r²SCAN+rVV10 with HSE06 band edges run on interface between Rh(111) and PbF2(110) finished: barrier height ΦBn = 2.75 eV
r²SCAN+rVV10 with HSE06 band edges run on Pt(111) on InTaO4(−111) (wolframite structure) finished: barrier height ΦBn = 2.68 eV
r²SCAN+rVV10 with HSE06 band edges run on Ir(100) contact to WO3(001) (remark: this method failed a lab check: a barrier's change between two metals on one substrate) finished: barrier height ΦBn = -0.545 eV, barrier height ΦBp = 2.21 eV
r²SCAN+rVV10 with HSE06 band edges run on tetragonal MoO2(100) contact to NdScO3(001) (remark: this method failed a lab check: a barrier's change between two metals on one substrate; 4f levels left out) finished: barrier height ΦBn = 3.57 eV, barrier height ΦBp = 2.55 eV
r²SCAN+rVV10 with HSE06 band edges run on monolayer h-BN on Mo(111) finished: barrier height ΦBn = 1.918 eV, barrier height ΦBp = 3.703 eV
r²SCAN+rVV10 with HSE06 band edges run on interface between RuAl(110) and YVO4(110) finished: barrier height ΦBn = 0.50 eV
r²SCAN with HSE06 band edges run on AlGaAs2(110)/LaC2 interface (remark: this method failed its lab check) finished: barrier height ΦBn = 0.57 eV, barrier height ΦBp = 1.17 eV
r²SCAN+rVV10 with HSE06 band edges run on interface between TiN(001) and ZnF2(100) finished: barrier height ΦBn = 1.26 eV